DFT (r2SCAN) run on rhombohedral Ga1 Ge1 Sb1 in R3̄m finished: conventional cell volume (hexagonal axes, Z = 6) = 484.8 Å³, volume per atom = 26.93 Å³
PET-OMat-S (machine-learned potential) run on trigonal C2 Nb1 Si1 in P3m1 finished: unit-cell volume (16 atoms) = 199.3 Å³, volume per atom = 12.45 Å³
r²SCAN+rVV10 run on orthorhombic H2 Na2 O1 in Pmmn finished: volume of the unit cell (10 atoms) = 116.4 Å³
r²SCAN+rVV10 run on GeSb2Te4 in R3m finished: cell volume (hexagonal axes) = 653.9 Å³, number of formula units Z = 3
PET-MAD-S 1.6 (machine-learned potential) run on chalcopyrite ZnGeAs₂ in I4̄2d finished: unit cell volume (Z = 4) = 361.7 Å³, volume per atom = 22.61 Å³
PET-OMAD-S (machine-learned potential) run on TiWSiGe in Pmm2 finished: cell volume (8 atoms) = 118.8 Å³
DFT (r2SCAN) run on tetragonal Al6 Ba1 Pt1 in P4/mmm finished: volume of the unit cell (8 atoms) = 165.0 Å³
GFN1-xTB (tight binding) run on tetragonal Al1 B1 Ga2 P4 in P4̄2m finished: cell volume (Z = 1) = 155.8 Å³
OFR2 run on cubic Co1 Cr2 in Fd3̄m finished: unit cell volume = 263.7 Å³, number of atoms in the cell = 24
BLYP run on Heusler TaNi₂Al finished: unit-cell volume (Z = 4) = 222.5 Å³
PET-MAD-S 1.6 (machine-learned potential) run on Be2C in Fm-3m finished: volume of the conventional unit cell (12 atoms) = 80.98 Å³
r²SCAN+rVV10 run on tetragonal Al2 As1 Sb1 in P4̄m2 finished: conventional cell volume = 103.3 Å³, number of atoms in the cell = 4
PBE+U run on GdPbBi in I41/amd finished: unit cell volume (24 atoms) = 726.0 Å³
r²SCAN+rVV10 run on orthorhombic Pt2 Sc7 Te2 in Imm2 finished: unit cell volume = 488.6 Å³, number of formula units Z = 2
r²SCAN+rVV10 run on Pa2SeCl8 in C2/m finished: volume of the unit cell (Z = 2) = 743.8 Å³
DFT (LDA) run on trigonal S4 Sn3 Te2 in P3m1 finished: volume of the conventional unit cell = 218.3 Å³, number of formula units Z = 1
BEEF-vdW run on monoclinic At6 H3 La1 Sc2 in Cm finished: cell volume V (Z = 2) = 725.6 Å³
DFT (r2SCAN) run on triclinic As1 Ca23 Ge4 O32 in P1 finished: volume of the conventional unit cell = 835.8 Å³, number of atoms in the cell = 60
revPBE+D3 run on Hg2Zn3SeTe4 in Imm2 finished: unit cell volume = 586.2 Å³, number of formula units Z = 2
DFT (PBE) run on cubic Be1 Ir1 in Pm3̄m finished: cell volume = 21.94 Å³, number of formula units Z = 1
DFT (PBEsol) run on tetragonal Co1 Mn2 in I4₁/amd (remark: not the ground state; doubtful) finished: unit cell volume (Z = 8) = 249.9 Å³, volume per atom = 10.41 Å³
MACE-MPA-0 (machine-learned potential) run on orthorhombic Nb1 O4 Ti1 in Cmmm finished: cell volume (Z = 2) = 138.3 Å³
r²SCAN+U run on cubic Fe1 O6 Re1 Sr2 in Fm3̄m finished: unit cell volume (40 atoms) = 490.8 Å³
r²SCAN+rVV10 run on C17H18O4 in Cc finished: unit cell volume = 1427 Å³, number of formula units Z = 4